DFT results

Compound, Symmetry, Theory, Remark, Result
MgHg3ZnTe5, R3m, PBE0, -, conventional cell volume (hexagonal axes) 1010 Å³; number of formula units Z 3
Au2CuSb, P4/mmm, DFT (PBEsol), -, unit cell volume 70.96 Å³; number of atoms in the cell 4
B20-type manganese monogermanide, -, PET-OMat-S (machine-learned potential), -, volume of the conventional unit cell 109.2 Å³; number of atoms in the cell 8; volume per atom 13.65 Å³
Ho6Hf2N7, Fm-3m, r2SCAN meta-GGA, -, unit cell volume (Z = 4) 861.6 Å³
CdCuSSe, Pmm2, MACE-MPA-0 (machine-learned potential), -, unit cell volume (4 atoms) 93.50 Å³; volume per atom 23.38 Å³
R8 silicon, R-3, MACE-MPA-0 (machine-learned potential), doubtful: this method may have relaxed the cell to another structure than the given one, "cell volume (hexagonal axes, 24 atoms) 441.8 Å³; volume per atom 18.41 Å³"
scandium aluminate, P4/mbm, MACE-MPA-0 (machine-learned potential), -, unit cell volume 95.79 Å³; number of atoms in the cell 10
CrTiWO6, P42nm, r²SCAN+U, -, unit cell volume 190.6 Å³; number of formula units Z 2; volume per atom 10.59 Å³
Y2BiAlO6, Fm-3m, PET-OMat-S (machine-learned potential), -, conventional cell volume 541.2 Å³; number of formula units Z 4
Ba2PtCu, R3m, r²SCAN+rVV10, -, "unit-cell volume (hexagonal axes, Z = 3) 430.8 Å³; volume per atom 35.90 Å³"
WMoPt2, Cmmm, OFR2, -, cell volume 120.6 Å³; number of formula units Z 2
K2NiF4-type Sr2CoO4, -, r²SCAN+U, -, cell volume 184.0 Å³; number of atoms in the cell 14
C15 CePt2, -, rVV10, -, conventional cell volume (24 atoms) 483.4 Å³
PtPdNi2, P4mm, EAM (force field), -, cell volume V (4 atoms) 51.15 Å³
olivine lithium nickel phosphate, -, r²SCAN+U, -, cell volume (Z = 4) 274.7 Å³; volume per atom 9.810 Å³
K2PdC2, P-3m1, r²SCAN+rVV10, -, unit cell volume (Z = 1) 116.6 Å³
Mg2Y, I4/mmm, r2SCAN meta-GGA, -, volume of the conventional unit cell (Z = 2) 155.5 Å³
CoVO4, Imma, r²SCAN+U, -, unit cell volume 224.6 Å³; number of atoms in the cell 24
Ti2NbMn3, P4/mmm, DFT-LDA, -, conventional cell volume 76.40 Å³; number of formula units Z 1
O3-NaRhO2, R-3m, DFT-LDA, -, unit-cell volume (hexagonal axes) 123.7 Å³; number of formula units Z 3; volume per atom 10.31 Å³
YAlCO, R-3m, r2SCAN meta-GGA, -, "cell volume V (hexagonal axes, 24 atoms) 320.6 Å³"
ScHfPd2Al4, Amm2, r2SCAN meta-GGA, -, cell volume (16 atoms) 271.0 Å³
ScAlAs2, P3m1, DFT-LDA, -, unit-cell volume 98.85 Å³; number of formula units Z 1; volume per atom 24.71 Å³
L10 PtMn, -, r2SCAN meta-GGA, -, unit cell volume (2 atoms) 29.54 Å³